First-principles data

Calculations on Nd3RuO7 in Amm2 with r²SCAN yield a 5d-projected electron count per Nd site in the occupied bands of 1.2, an occupied Nd 5d band centre relative to the VBM of -2.62 eV, a 4d-projected electron count per Ru site in the occupied bands of 5.5, an occupied Ru 4d band centre relative to the VBM of -4.01 eV, a 2p-projected electron count per O site in the occupied bands of 4.9 and an occupied O 2p band centre relative to the VBM of -2.28 eV.
With r2SCAN+rVV10 shifted to the HSE06 gap, we obtain for AgCrO4 in P21/c a refractive index (589 nm, 9° from c) of 1.52, a RI at 589 nm (along b) of 2.28 and a refractive index at 589 nm nearly parallel to a* of 2.64.
Calculations on Y2Pd4P3 in I-4m2 with r²SCAN yield a plasma energy ħω_p of 2.9 eV, a vF,rms of 0.49 ×10⁶ m/s, an electron–phonon coupling-weighted log-average phonon energy ħω_log of 9.8 meV, a coupling-weighted RMS phonon energy of 16 meV, an Eliashberg function moment 2∫ω α²F(ω) dω of 140 meV² and a phonon energy at which the cumulative electron-phonon coupling λ(ω) reaches half its total of 9.4 meV.
Calculations on La₂Au in #62 with r²SCAN yield a 5d-projected electron count per La site in the occupied bands of 2.3, an occupied La 5d band center relative to the Fermi level of -1.52 eV, a 4f-projected electron count per La site in the occupied bands of 0.1, an occupied La 4f band center relative to the Fermi level of -1.57 eV, a 5d-projected electron count per Au site in the occupied bands of 9.4 and an occupied Au 5d band center relative to the Fermi level of -4.96 eV.
Calculations on CaGeO2(OH)2 in Cc with r²SCAN yield a density of states effective mass for electrons of 0.45 m₀, a Nc at 300 K of 7.6e+18 cm⁻³, a gap to the next-higher conduction band of 2.65 eV, an effective mass of holes of 3.3 m₀, a hole DOS effective mass of 9.8 m₀ and an effective density of states in the valence band at 300 K of 7.7e+20 cm⁻³.
Calculations on AgIn4GaSe8 in P-42m with r2SCAN+rVV10 yield an electron effective mass m* of 0.15 m₀.
Calculations on ScZr6In in P-6m2 with r²SCAN yield an electric field gradient Vzz at Sc of 1.50 ×10²¹ V/m², a Sc-site field-gradient asymmetry parameter of 0.00, a Sc quadrupolar coupling constant CQ (absolute value) of 7.99 MHz, a highest pure quadrupole resonance frequency of scandium of 1.71 MHz, an electric field gradient Vzz at In of -1.62 ×10²¹ V/m² and an In-site field-gradient asymmetry parameter of 0.00.
With r2SCAN+rVV10, we obtain for Bi₃InS₆ in #160 a 3p-projected electron count per S site in the occupied bands of 4.6 and an occupied S 3p band centre relative to the VBM of -2.47 eV.